Simulation summary

formula, symmetry, functional, remark, bulk over shear modulus, longitudinal sound speed [km/s], transverse sound speed [km/s], mean sound speed [km/s], Debye temperature [K], minimum lattice thermal conductivity [W/(m K)]
NaVO(PO4), Pnma, r²SCAN+U, -, 1.71, 7.23, 4.15, 4.61, 610, 1.7
Y2Bi2O, C2/m, r²SCAN+rVV10, "metallic, and in good metals electrons carry most of the heat", 1.90, 3.51, 1.95, 2.17, 220, 0.48
Fe3Ir, "Immm, no. 71", DFT (r2SCAN), "metallic, and in good metals electrons carry most of the heat", 2.12, 5.43, 2.92, 3.26, 416, 1.2
Mn3(P2O7)2, P1, r²SCAN+U, -, 1.54, 5.04, 2.97, 3.29, 407, 1.1
CoRhAsO6, "P-31c, no. 163", r²SCAN+U, -, 1.89, 6.74, 3.76, 4.18, 574, 1.7
NaY(SeO3)2, Pna21, DFT (r2SCAN), -, 1.69, 4.14, 2.38, 2.64, 321, 0.82
NiRuSe4, "P21/c, no. 14", DFT (r2SCAN), -, 1.41, 5.31, 3.20, 3.54, 402, 0.95
Sc2Ti2O7, "C2/m, no. 12", DFT (r2SCAN), -, 2.85, 7.93, 3.88, 4.36, 550, 1.6
Ca3Ir2Ge4, C2/m, DFT (r2SCAN), "metallic, and in good metals electrons carry most of the heat", 1.80, 4.35, 2.45, 2.73, 296, 0.68
MgNiAu2, "P4/mmm, no. 123", DFT (r2SCAN), "metallic, and in good metals electrons carry most of the heat", 2.81, 3.94, 1.94, 2.18, 261, 0.71
La5Ge2As, "I4/mcm, no. 140", DFT (r2SCAN), "metallic, and in good metals electrons carry most of the heat", 1.73, 3.46, 1.98, 2.20, 214, 0.44
Mg5Ir, C2/m, DFT (r2SCAN), "metallic, and in good metals electrons carry most of the heat", 1.53, 4.63, 2.74, 3.03, 336, 0.78